compound & symmetry & method & result \\
\hline
CdAs2PbO6 & R3 & r2SCAN+rVV10 & volume of the conventional unit cell (hexagonal axes, Z = 3) 489.7 Å³ \\
La$_{2}$Bi intermetallic & I4/mmm, No. 139 & DFT-PBE & conventional cell volume (12 atoms) 413.4 Å³ \\
Ga$_{2}$In$_{2}$Sc$_{4}$SrBa & Amm2, No. 38 & HISS & volume of the conventional unit cell 569.7 Å³; number of atoms in the cell 20; volume per atom 28.48 Å³ \\
Cd$_{2}$Mg$_{2}$S$_{3}$Se & R3m, No. 160 & DFT-PBEsol & unit cell volume (hexagonal axes) 588.0 Å³; number of formula units Z 3 \\
CoSn-type TlPt & - & r2SCAN+rVV10 & unit cell volume 129.0 Å³; number of atoms in the cell 6 \\
AlIn$_{2}$NSb$_{2}$ & C2/m, No. 12 & DFT-PBE & unit-cell volume (Z = 4) 605.2 Å³; volume per atom 25.21 Å³ \\
wurtzite InN & P63mc & DFT-r2SCAN & unit cell volume (4 atoms) 62.56 Å³ \\
SrZn$_{3}$Ga$_{2}$ intermetallic & C2/m, No. 12 & DFT-r2SCAN & cell volume V (24 atoms) 468.7 Å³ \\